Computed values

Task: estimate the r2SCAN meta-GGA result for Pd2PtGa (space group P4/mmm).
Answer: states at the Fermi level 0.90 per eV per atom

Q: What does HSE06 hybrid DFT give for a Cr-for-Sr substitution (Cr_Sr) in ordered SrSe₀.₇₅S₀.₂₅ (space group R3̄m, No. 166)?
A: The transition level above valence band (+1/0) is 1.03 eV, the transition level below conduction band (+1/0) is 2.07 eV, the transition level above valence band (0/-1) is 2.40 eV and the transition level below conduction band (0/-1) is 0.69 eV.

Task: estimate the r2SCAN+SOC result for GaMnCuO₄ (space group P4₁22, No. 91).
Answer: magnetic anisotropy constant 0.0046 MJ/m³, magnetic anisotropy energy 0.0021 meV per magnetic atom and spin magnetisation 0.48 T

Task: estimate the r2SCAN+U+rVV10 shifted to the HSE06 gap result for AgFeBrCl3 (space group P1).
Answer: refractive index at long wavelengths 1.94, electronic permittivity 3.78, refractive index at 589 nm 2.08, birefringence at long wavelengths 0.061, birefringence at 589 nm 0.107 and Abbe number 6.4

Q: What does GGA-PBEsol give for Mg₂GeSiO₆ (space group P2₁/c, No. 14)?
A: The lowest optical phonon at the zone centre (negative if imaginary) is 109.1 cm⁻¹.

Q: What does r2SCAN meta-GGA give for Pd₃IrLa₂Ge₄ (space group P4mm, No. 99)?
A: The elastic constant (C11) is 187 GPa, the elastic constant (C12) is 73.0 GPa, the elastic constant (C13) is 114 GPa, the elastic constant (C33) is 167 GPa, the elastic constant (C44) is 49.0 GPa and the elastic constant (C66) is 22.3 GPa.

Q: What does DFT-LDA give for ZrTe₂ (space group R3̄m, No. 166) (at 3 GPa)?
A: The density of states within about 0.2 eV of the Fermi level is 0.329 states/eV per atom and the mean Fermi velocity is 5.565 10⁵ m/s.

Task: estimate the r2SCAN+rVV10 result for Ti-terminated Ti₃SiC₂(0001) covered by Mo(110).
Answer: work of separation 4.92 J/m², work of adhesion (at most twice the metal's surface energy) 4.92 J/m², contact angle 63 degrees and spacing 2.44 Å

Q: What does r2SCAN meta-GGA give for MgPt (space group P213)?
A: The volume is 16 Å³/atom.

Task: estimate the r2SCAN meta-GGA result for CoNi8Rh4 (space group C2/m).
Answer: site moments (Co) 2.17 μB

Task: estimate the GGA-PBEsol result for Ta₂ZrN₂ (space group R3̄m, No. 166).
Answer: density 12.67 g/cm³, energy above competing phases 77 meV/atom and states at Fermi level 0.41 per eV per atom

Task: estimate the r2SCAN meta-GGA result for the 121Sb Mössbauer spectrum of RuMnTiSb (space group F4̄3m, No. 216).
Answer: isomer shift against InSb (Sb) 4.24 mm/s and quadrupole coupling (Sb) 0.00 mm/s